Task: estimate the r2SCAN result for tetragonal Sr2Pd3O4Cl2 [I4/mmm].
Answer: unit cell volume 417.3 Å³ and number of formula units Z 2

Q: What does PBEsol give for rhombohedral Sc3Al2AgSe8 [R3m]?
A: The volume of the unit cell (hexagonal axes, Z = 3) is 977.4 Å³.